Computed values

1. KCuPu2Te4 (space group Cmcm): DFT-HSE06 calculated smallest valence-to-conduction band separation at the same k-point 1.43 eV
2. CuSbF<sub>6</sub> (space group P-31c, No. 163): DFT-HSE06 calculated smallest valence-to-conduction band separation at the same k-point 0.86 eV, calculated band gap with SOC 0.83 eV, calculated min. direct gap (incl. SOC) 0.83 eV
3. Mg<sub>3</sub>CdS<sub>4</sub> (space group Pm-3m, No. 221): DFT-HSE06 calculated smallest valence-to-conduction band separation at the same k-point 2.32 eV
4. TlPTeO5 (space group P-1): DFT-r2SCAN calculated smallest valence-to-conduction band separation at the same k-point 4.11 eV, calculated band gap with SOC 3.85 eV
5. SrAcAl<sub>3</sub>O<sub>7</sub> (space group Cmm2, No. 35): DFT-HSE06 calculated smallest valence-to-conduction band separation at the same k-point 5.94 eV, calculated band gap with SOC 5.71 eV, calculated min. direct gap (incl. SOC) 5.87 eV
6. KMg<sub>4</sub>Sb<sub>3</sub> (space group P4/mmm, No. 123): r2SCAN+rVV10 calculated smallest valence-to-conduction band separation at the same k-point 1.35 eV, calculated band gap with SOC 0.91 eV
7. Gd<sub>10</sub>C<sub>4</sub>Cl<sub>17</sub> (space group P-1, No. 2): r2SCAN+rVV10 calculated smallest valence-to-conduction band separation at the same k-point 1.01 eV
8. Ba<sub>2</sub>Ag<sub>2</sub>CuZnF<sub>14</sub> (space group C2/c, No. 15): DFT-HSE06 calculated smallest valence-to-conduction band separation at the same k-point 0.50 eV
9. LaVO4 (space group P21/c), no spin: r2SCANh calculated smallest valence-to-conduction band separation at the same k-point 5.00 eV, calculated density 5.07 g cm⁻³
10. PbTc(PO<sub>4</sub>)<sub>2</sub> (space group C2/m, No. 12): DFT-HSE06 calculated smallest valence-to-conduction band separation at the same k-point 3.35 eV
11. K3Nb3O6(BO3)2 (space group P31m): DFT-HSE06 calculated smallest valence-to-conduction band separation at the same k-point 3.97 eV, calculated band gap with SOC 3.92 eV
12. NaInW2O8 (space group P2/c): DFT-HSE06 calculated smallest valence-to-conduction band separation at the same k-point 4.82 eV
13. LiLa2NbO6 (space group P21/c): DFT-HSE06 calculated smallest valence-to-conduction band separation at the same k-point 5.16 eV, calculated band gap with SOC 5.09 eV
14. Cs2EuBr2Cl2 (space group I4/mmm): DFT-HSE06 calculated smallest valence-to-conduction band separation at the same k-point 3.01 eV
15. Cs<sub>2</sub>Li<sub>2</sub>SiS<sub>4</sub> (space group P-1, No. 2): DFT-HSE06 calculated smallest valence-to-conduction band separation at the same k-point 4.38 eV, calculated band gap with SOC 4.30 eV
16. Rb2K2Au2O (space group Immm): DFT-HSE06 calculated smallest valence-to-conduction band separation at the same k-point 1.89 eV, calculated band gap with SOC 1.63 eV, calculated min. direct gap (incl. SOC) 1.84 eV
17. Co<sub>3</sub>FeS<sub>4</sub> (space group P-43m, No. 215): DFT-HSE06 calculated smallest valence-to-conduction band separation at the same k-point 0.98 eV
18. Cs<sub>2</sub>Ba<sub>3</sub>W<sub>3</sub>Re<sub>2</sub>O<sub>20</sub> (space group I4<sub>1</sub>/a, No. 88): DFT-HSE06 calculated smallest valence-to-conduction band separation at the same k-point 4.80 eV
19. SrMg<sub>2</sub>P<sub>2</sub> (space group P-3m1, No. 164): r2SCANh calculated smallest valence-to-conduction band separation at the same k-point 3.11 eV, calculated density 2.84 g cm⁻³, E<sub>hull</sub> (compound itself excluded from the hull) -127 meV atom⁻¹
20. vacancy-ordered double perovskite Cs2SnBr6 (space group Fm-3m), on the r2SCAN+rVV10 structure: HISS calculated smallest valence-to-conduction band separation at the same k-point 2.81 eV
21. KPb2AcCl8 (space group Pmmm): r2SCAN+rVV10 calculated smallest valence-to-conduction band separation at the same k-point 3.75 eV, calculated band gap with SOC 3.29 eV
22. Y<sub>2</sub>O<sub>2</sub>(CN<sub>2</sub>) (space group P6<sub>3</sub>/mmc, No. 194): DFT-HSE06 calculated smallest valence-to-conduction band separation at the same k-point 5.19 eV, calculated band gap with SOC 5.18 eV
23. Th<sub>3</sub>PN<sub>3</sub> (space group R-3, No. 148): DFT-r2SCAN calculated smallest valence-to-conduction band separation at the same k-point 0.81 eV, calculated band gap with SOC 0.69 eV
24. C<sub>14</sub>H<sub>22</sub> (space group P2<sub>1</sub>/c, No. 14): DFT-HSE06 calculated smallest valence-to-conduction band separation at the same k-point 5.43 eV, calculated band gap with SOC 5.39 eV